DFT results

r²SCAN+rVV10 run on CsPbTmBr6 (P312) finished: mean Bader charge (Cs) = 0.87 e, mean Bader charge (Pb) = 1.22 e, mean Bader charge (Tm) = 2.04 e, mean Bader charge (Br) = -0.69 e
HSE06 hybrid DFT run on Cu2HgSnSeS3 (Cm) finished: calculated least direct gap = 0.62 eV, calculated band gap with spin-orbit coupling = 0.61 eV, calculated least direct gap with spin-orbit coupling = 0.61 eV
r2SCAN meta-GGA run on AgFeS2 (I-42d) finished: gap slope with pressure = -23.3 meV/GPa, calculated gap slope with log volume = 1.54 eV, calculated least direct gap slope with log volume = 1.07 eV, log moment slope with log volume = 0.34, hydrostatic bulk modulus = 66.1 GPa
r2SCAN meta-GGA run on CaY2Zn2 (Cmcm) finished: width of hyperbolic range = 0.00 eV, mean interband ε2 from 800 to 2500 nm = 34
r²SCAN+SOC run on Sc2ZnAl3 (R-3m), Lu substituting for Sc, 1 in 8 finished: density of states within about 0.4 eV of the Fermi level = 0.620 states/eV per atom
r2SCAN meta-GGA run on Ta2N3 (Cm), spin polarisation off finished: density = 10.81 g/cm³, cohesive energy = 7.27 eV/atom, states at Fermi level = 0.077 per eV per atom
r²SCAN+rVV10 run on Ba6RhN2Cl3 (C2/m) finished: energy above hull = 0.0 meV/atom, cohesive energy = 4.26 eV/atom, density = 5.09 g/cm³
r²SCAN+U run on La2Cu2O5 (Pnma) finished: bulk modulus = 141 GPa
r2SCAN meta-GGA run on SrMnIrGe2 (I-4m2) finished: plasma frequency = 2.13 eV, rms Fermi velocity = 3.00 ×10⁵ m/s, resistivity times mean free path = 34.9 ×10⁻¹⁶ Ω m², lowest plasma frequency = 1.32 eV, highest plasma frequency = 2.44 eV, resistivity times mean free path along best axis = 26.7 ×10⁻¹⁶ Ω m²
HSE06+SOC run on Li4Ca3Si2N6 (C2/m), holes finished: Seebeck coefficient at 900 K (doping 1e+18 per cm³) = 712 μV/K, Seebeck coefficient at 900 K (doping 1e+19 per cm³) = 514 μV/K, Seebeck coefficient at 900 K (doping 1e+20 per cm³) = 317 μV/K, Seebeck coefficient at 900 K (doping 1e+21 per cm³) = 130 μV/K
HSE06 hybrid DFT run on Tl2VSCl5 (I4mm), (001) biaxial strain, ε = +1% finished: calculated smallest direct gap = 2.076 eV, energy relative to the unstrained cell = 0.187 meV/atom, mean in-plane stress, positive in tension = 0.163 GPa
DFT (PBEsol) run on ThCr2Si2-type HoFe2Si2(100) surface, slab thickness = 3.9 Å finished: work function = 4.23 eV
r²SCAN+rVV10 run on TaCl4 (tantalum tetrachloride) (C2/m), for T = 600 K finished: median speed (heat carriers along the best direction) = 2.6 km/s, median lifetime (heat carriers along the best direction) = 2.9 ps
r²SCAN+rVV10 run on amorphous B78H22 at 1.967 g/cm³ (remark: a learned potential made the glass; the alloy has partly unmixed) finished: Cahill-Pohl minimum thermal conductivity at 300 K = 1.9 W/(m K), Cahill-Pohl minimum thermal conductivity at high temperature = 3.7 W/(m K), longitudinal speed of sound = 11.3 km/s, transverse speed of sound = 7.01 km/s
r2SCAN meta-GGA run on Sr2CuO2Cl2 (I4/mmm), at 300 K finished: cubic forces at classical thermal displacements percent of harmonic = 17, four phonon percent of heat carrying phonons scattering = 9, tunnelling percent of conductivity = 5
DFT (PBEsol) run on Ti2Cr (Cmcm), under an applied pressure of 2 GPa finished: density of states within about 0.2 eV of the Fermi level = 1.393 states/eV per atom
r2SCAN meta-GGA run on Au2Ga (Cmc21) finished: electrons per atom (filled shells, Au 5d) = 9.6, band centre from the Fermi level (filled shells, Au 5d) = -5.11 eV, electrons per atom (filled shells, Ga 4s) = 1.4, band centre from the Fermi level (filled shells, Ga 4s) = -7.02 eV, electrons per atom (filled shells, Ga 4p) = 2.4, band centre from the Fermi level (filled shells, Ga 4p) = -4.45 eV
r2SCAN meta-GGA run on Zr5AlSb2 (I4/mcm) finished: bulk modulus = 117 GPa
r2SCAN meta-GGA run on Sr2Pd4GaAs3 (P-4m2) finished: electrons per atom (filled shells, As 4s) = 1.7, band centre from the Fermi level (filled shells, As 4s) = -11.41 eV, electrons per atom (filled shells, As 4p) = 3.8, band centre from the Fermi level (filled shells, As 4p) = -3.55 eV
r2SCAN meta-GGA run on Hf5Zr2N2 (C2/m) finished: field gradient Vzz (Zr) = -4.41 ×10²¹ V/m², field gradient's asymmetry (Zr) = 0.30, quadrupole coupling size (Zr) = 18.8 MHz, highest NQR line (Zr) = 5.54 MHz, field gradient Vzz (N) = 0.34 ×10²¹ V/m², field gradient's asymmetry (N) = 0.62
r2SCAN meta-GGA run on LiCuGa2Se2S2 (C2), (010) biaxial strain, ε = -1.2% finished: energy relative to the unstrained cell = 1.373 meV/atom, mean in-plane stress, positive in tension = -0.907 GPa
BLYP run on CaBeSbH (P3m1) (remark: doubtful: it includes the strain energy of another functional's geometry) finished: formation energy = -0.59 eV/atom
r²SCAN+SOC run on NaBa3Ru2O9 (P-3m1), neutral interstitial Na, 30-atom supercell, referenced to the pure elements finished: formation energy = 0.73 eV
r²SCAN+SOC run on RbBiBr4 (C2/c) finished: r2SCAN gap with the coupling = 2.54 eV